Formula & Symmetry & Method & Remark & Result \\
\hline
Rb2Cu3VF10 & C2/m, #12 & PBE+U & another spin order may be lower & total magnetic moment per formula unit 4.0 μB \\
Na3FeAl9Si5 & P-62m, #189 & PBE & - & total spin moment 0.00 μB per formula unit \\
TiMo3Sn2 & P42/mmc & r²SCAN & - & magnetic moment per formula unit 0.00 μB \\
Cu2NiF5 & C2/c & PBE+U & another spin order may be lower & net moment 3.00 μB/formula unit \\